- Sb₂SeTe₂ (R3̄m), isolated sheet, thickness 1 layer: PBE+D3(BJ) energy of cleavage 0.46 J/m²
- MoTaSe₄ (Pmmn), isolated sheet, thickness 1 layer: PBE+D3(BJ) energy of cleavage 0.59 J/m²
- PtSnS₂Se₂ (P2/m), isolated sheet, 3-layer stack: r2SCAN+rVV10 energy of cleavage 0.31 J/m²
- 3R-WS₂, isolated sheet, 3-layer stack: SevenNet-0+D3(BJ) (machine-learned potential) energy of cleavage 0.53 J/m²
- WO₂ (R3m), isolated sheet, 2-layer stack: PET-OMAD-S+D3(BJ) (machine-learned potential) energy of cleavage 0.65 J/m²
- rhombohedral Sb₂Se₃ (R3̄m), isolated sheet, 3-layer stack: PBE+D3(BJ) energy of cleavage 0.42 J/m²
- Sb₂Te₃ (R3̄m), isolated sheet, thickness 1 layer: LDA energy of cleavage 0.41 J/m²
- In₄TeSeS₂ (Cm), isolated sheet, 3-layer stack: r2SCAN+D3(BJ) energy of cleavage 0.24 J/m²
- SbAsI₆ (R3), isolated sheet, 2-layer stack: PBE+D3(BJ) energy of cleavage 0.23 J/m²
- W2MoS3Se3 (Cm), sheet, 1 layer: LDA energy of cleavage 0.33 J/m²
- GaInS₂ (R3m), isolated sheet, 2-layer stack: PET-OMAD-S+D3(BJ) (machine-learned potential) energy of cleavage 0.46 J/m²
- MoSeTe (P3̄m1), isolated sheet, 3-layer stack: PET-MAD-S 1.6+D3(BJ) (machine-learned potential) energy of cleavage 0.46 J/m²
- Ga4SeS3 (Cm), sheet, 2 layers: PBE+D3(BJ) energy of cleavage 0.29 J/m²
- InYSSe₂ (R3m), isolated sheet, 3-layer stack: PET-OMat-S+D3(BJ) (machine-learned potential) energy of cleavage 0.37 J/m²
- Ga₂SeS (P3m1), isolated sheet, thickness 1 layer: PET-MAD-S 1.6+D3(BJ) (machine-learned potential) energy of cleavage 0.31 J/m²
- tetragonal BiOBr (P4/nmm), sheet, 2 layers: rVV10 energy of cleavage 0.38 J/m²
- PdWO4 (Cmmm), sheet, 1 layer: rev-vdW-DF2 energy of cleavage 0.32 J/m²
- Bi₂Te₃ (R3̄m), isolated sheet, 3-layer stack: MACE-MPA-0+D3(BJ) (machine-learned potential) energy of cleavage 0.48 J/m²
- NbFeTe₃ (P2₁/m), isolated sheet, 2-layer stack: PBE+D3(BJ) energy of cleavage 0.58 J/m²
- CdTeMoO6 (P-421m), sheet, 1 layer: PET-MAD-S 1.6+D3(BJ) (machine-learned potential) energy of cleavage 0.58 J/m²
- SnPbI₆ (R3), isolated sheet, 2-layer stack: r2SCAN+D3(BJ) energy of cleavage 0.19 J/m²
- MoW₂S₅Se (Cm), isolated sheet, thickness 1 layer: PET-MAD-S 1.6+D3(BJ) (machine-learned potential) energy of cleavage 0.48 J/m²
- MoSSe (Cm), isolated sheet, thickness 1 layer: PBE+D3(BJ) energy of cleavage 0.53 J/m²
- BiSbSe₂Te (C2/m), isolated sheet, thickness 1 layer: MACE-MPA-0+D3(BJ) (machine-learned potential) energy of cleavage 0.38 J/m²